crystal & symmetry & functional & absorption of a small sphere in water (400 to 700 nm) [μm²/μm³] & absorption of a small sphere in water (700 to 1350 nm) [μm²/μm³] \\
\hline
CaIrInSn & Amm2 & DFT-r2SCAN & 18 & 6.8 \\
Ba4Rh2Ag5 & P2/m & DFT-r2SCAN & 21 & 7.5 \\
Sr2EuSe3 & P-3m1 & r2SCAN+rVV10 & 1.6 & 1.9 \\
Ca4Zn3Sn & R-3m & DFT-r2SCAN & 27 & 8.1 \\